Computed values

Formula & Symmetry & Functional & E_f [eV atom⁻¹] \\
\hline
Ni1 Sb1 Te1 & Pmn21 & r²SCAN & -0.2 \\